AgInZrS4 (space group No. 74), hole-type charge carriers
functional: r2SCAN + SOC
remark: The undoped crystal's own electrons and holes change the coefficient by 10 μV/K or more up to 10¹⁸ per cm³ at 900 K, and the second set's often at heavier doping and lower temperature too. Those values hang on the gap, and on giving electrons and holes the same relaxation time. r2SCAN usually makes a gap too narrow. HSE06 gives these bands a gap of 1.45 eV
Seebeck coefficient at 300 K (doping 1e+18 per cm³): 596 μV/K
Seebeck coefficient at 300 K (doping 1e+19 per cm³): 403 μV/K
Seebeck coefficient at 300 K (doping 1e+20 per cm³): 237 μV/K
Seebeck coefficient at 300 K (doping 1e+21 per cm³): 97 μV/K